Computed values

Q: What does PET-OMat-S (machine-learned potential) give for monoclinic ordered AgAl₀.₅In₀.₅Se₂ (Pm) (1 + 1 superlattice)?
A: The elastic-constant Debye temperature TD is 178.5 K.

Q: What does GGA-PBEsol give for Mg5STe4 (I-4)?
A: The elastic-constant Debye temperature TD is 201.0 K.

Q: What does GGA-PBEsol give for trigonal GaSiIO₆ (P312)?
A: The elastic-constant Debye temperature TD is 604.1 K.

Q: What does PET-OMAD-S (machine-learned potential) give for orthorhombic Sn₂Si₂CGe₃ (Cmm2)?
A: The elastic-constant Debye temperature TD is 322.8 K.

Q: What does HSE give for BaAu2In (R-3m)?
A: The elastic-constant Debye temperature TD is 155.4 K.

Task: estimate the GGA-PBEsol result for Ti2WMoC4 (P2/m).
Answer: elastic-constant Debye temperature TD 773.6 K

Task: estimate the GGA-PBEsol result for orthorhombic HfWO₄ (Cmmm).
Answer: elastic-constant Debye temperature TD 414.8 K

Q: What does GGA-PBEsol give for Ta3Ru4Cu (Pmmm)?
A: The elastic-constant Debye temperature TD is 346.2 K.

Task: estimate the HSE result for tetragonal AuZn₂AlTe₄ (I-42m).
Answer: elastic-constant Debye temperature TD 209.8 K

Q: What does B3LYP give for monoclinic ordered CaSn₀.₅Ge₀.₅Te₂ (P2/m)?
A: The elastic-constant Debye temperature TD is 231.6 K.

Q: What does r²SCAN give for ZrSc2Ti3Sn3 (Amm2)?
A: The elastic-constant Debye temperature TD is 330.0 K.

Q: What does HSE give for orthorhombic YScAl₂O₆ (Pmn2₁)?
A: The elastic-constant Debye temperature TD is 791.1 K.

Task: estimate the GFN1-xTB (tight binding) result for Al4GaAs5 (I-4).
Answer: elastic-constant Debye temperature TD 309.6 K

Task: estimate the r²SCAN result for monoclinic Ca₃S₂BrCl (Cm).
Answer: elastic-constant Debye temperature TD 306.7 K

Task: estimate the GGA-PBEsol result for rhombohedral NaO₃At (R3c).
Answer: elastic-constant Debye temperature TD 299.1 K

Task: estimate the HSE result for L10 TiRh.
Answer: elastic-constant Debye temperature TD 344.2 K
Measurements on TiRh (phase not stated) find a Debye temperature of 383 K (calorimetric).

Q: What does GGA-PBEsol give for monoclinic ordered Cs₀.₅Rb₀.₅BiS₂ (C2)?
A: The elastic-constant Debye temperature TD is 131.0 K.

Q: What does GGA-PBEsol give for monoclinic CaY₃Pt₄Zn₂ (C2)?
A: The elastic-constant Debye temperature TD is 244.3 K.

Q: What does r²SCAN give for tetragonal LaSb₂O₄Cl (P4/mmm)?
A: The elastic-constant Debye temperature TD is 293.5 K.

Task: estimate the PET-MAD-S 1.6 (machine-learned potential) result for orthorhombic ordered Pd₃Se₀.₅S₀.₅ (Amm2) (1 + 1 superlattice).
Answer: elastic-constant Debye temperature TD 232.3 K

Task: estimate the GGA-PBEsol result for LiGaS2 (I-42d).
Answer: elastic-constant Debye temperature TD 332.3 K

Task: estimate the HISS result for tetragonal MoNi (P4/mmm).
Answer: elastic-constant Debye temperature TD 483.7 K

Task: estimate the r²SCAN result for orthorhombic Ti₅In₃ (Cmmm).
Answer: elastic-constant Debye temperature TD 346.3 K

Q: What does GGA-PBEsol give for rhombohedral BaHfAs₂ (R-3m)?
A: The elastic-constant Debye temperature TD is 258.8 K.